Hf2 P1 Se2 in R-3m by r2SCAN+rVV10 → incompressibility 51 GPa
As4 Fe4 La1 Rb1 in P4/mmm by r2SCAN+DMFT at 600 K with no U on the anions and a fixed double counting → DMFT luminous transmittance of a 10 nm thick metallic film 41 %, paramagnetic gap from the DMFT optics calculation 0.0 eV, DMFT optical spectral weight below 0.5 eV relative to band theory 99 %, DMFT-calculated linear absorption coefficient for 5000 nm light 16.9 per μm, 5000 nm optical reflectivity within DMFT 74 %, α_sol (flat surface, DMFT) 52.7 %